DFT results

* Sr2MgAu3As4 (strontium magnesium gold arsenide) in P-4m2: r²SCAN interband part of Im ε(ω) at a photon energy of 3 eV 11, interband part of Im ε(ω) at a photon energy of 5 eV 7.9
* Ir-Sn compound Ir3Sn7 in Im-3m: r²SCAN interband part of Im ε(ω) at a photon energy of 3 eV 28, interband part of Im ε(ω) at a photon energy of 5 eV 16
* Y-Zn-Al compound YZn9Al2 in I4_1/amd: r²SCAN interband part of Im ε(ω) at a photon energy of 3 eV 18, interband part of Im ε(ω) at a photon energy of 5 eV 3.9
* CaAu2Sn in P63/mmc: r²SCAN interband part of Im ε(ω) at a photon energy of 0.5 eV 91, interband part of Im ε(ω) at a photon energy of 0.75 eV 68, interband part of Im ε(ω) at a photon energy of 1 eV 48, interband part of Im ε(ω) at a photon energy of 1.25 eV 25, interband part of Im ε(ω) at a photon energy of 1.5 eV 11, interband part of Im ε(ω) at a photon energy of 2 eV 6.6
* Y-Au-Ga compound Y6Au5Ga in Immm: r²SCAN interband part of Im ε(ω) at a photon energy of 3 eV 8.8, interband part of Im ε(ω) at a photon energy of 5 eV 5.9
* ZnAuTe2 (zinc gold telluride) in I-42d: r2SCAN+rVV10 interband part of Im ε(ω) at a photon energy of 0.5 eV 13, interband part of Im ε(ω) at a photon energy of 0.75 eV 22, interband part of Im ε(ω) at a photon energy of 1 eV 17, interband part of Im ε(ω) at a photon energy of 1.25 eV 7.0, interband part of Im ε(ω) at a photon energy of 1.5 eV 3.9, interband part of Im ε(ω) at a photon energy of 2 eV 1.0
* Sr2AgGa3Al4 in P-4m2: r²SCAN interband part of Im ε(ω) at a photon energy of 0.5 eV 36, interband part of Im ε(ω) at a photon energy of 0.75 eV 31, interband part of Im ε(ω) at a photon energy of 1 eV 21, interband part of Im ε(ω) at a photon energy of 1.25 eV 26, interband part of Im ε(ω) at a photon energy of 1.5 eV 21, interband part of Im ε(ω) at a photon energy of 2 eV 27
* Hf-Rh compound HfRh4 in I4/m: r²SCAN interband part of Im ε(ω) at a photon energy of 0.5 eV 115, interband part of Im ε(ω) at a photon energy of 0.75 eV 99, interband part of Im ε(ω) at a photon energy of 1 eV 67, interband part of Im ε(ω) at a photon energy of 1.25 eV 55, interband part of Im ε(ω) at a photon energy of 1.5 eV 60, interband part of Im ε(ω) at a photon energy of 2 eV 42
* Mg2CoSi2 (magnesium cobalt silicide) in C2/m: r²SCAN interband part of Im ε(ω) at a photon energy of 0.5 eV 47, interband part of Im ε(ω) at a photon energy of 0.75 eV 37, interband part of Im ε(ω) at a photon energy of 1 eV 31, interband part of Im ε(ω) at a photon energy of 1.25 eV 19, interband part of Im ε(ω) at a photon energy of 1.5 eV 19, interband part of Im ε(ω) at a photon energy of 2 eV 16
* Au-Zn-Sn compound Au14ZnSn in P4/mmm: r²SCAN interband part of Im ε(ω) at a photon energy of 0.5 eV 121, interband part of Im ε(ω) at a photon energy of 0.75 eV 43, interband part of Im ε(ω) at a photon energy of 1 eV 21, interband part of Im ε(ω) at a photon energy of 1.25 eV 12, interband part of Im ε(ω) at a photon energy of 1.5 eV 7.1, interband part of Im ε(ω) at a photon energy of 2 eV 6.6
* La-Pd-Pt compound LaPd3Pt2 in P6/mmm: r²SCAN interband part of Im ε(ω) at a photon energy of 0.5 eV 39, interband part of Im ε(ω) at a photon energy of 0.75 eV 32, interband part of Im ε(ω) at a photon energy of 1 eV 31, interband part of Im ε(ω) at a photon energy of 1.25 eV 34, interband part of Im ε(ω) at a photon energy of 1.5 eV 32, interband part of Im ε(ω) at a photon energy of 2 eV 26
* Sr4InSnN2 (strontium indium tin nitride) in Amm2: r2SCAN+rVV10 interband part of Im ε(ω) at a photon energy of 3 eV 9.6, interband part of Im ε(ω) at a photon energy of 5 eV 4.1
* Pd5Sb2Te2 in C2/m: r²SCAN interband part of Im ε(ω) at a photon energy of 3 eV 7.8, interband part of Im ε(ω) at a photon energy of 5 eV 5.4
* Mg-Pt-In compound Mg8PtIn2 in Immm: r²SCAN interband part of Im ε(ω) at a photon energy of 3 eV 9.9, interband part of Im ε(ω) at a photon energy of 5 eV 2.6
* Cr-Rh compound CrRh3 in Pm-3m: r²SCAN interband part of Im ε(ω) at a photon energy of 3 eV 16, interband part of Im ε(ω) at a photon energy of 5 eV 5.9
* Ca-Au-Al compound CaAu5Al in I-4m2: r²SCAN interband part of Im ε(ω) at a photon energy of 3 eV 8.3, interband part of Im ε(ω) at a photon energy of 5 eV 5.4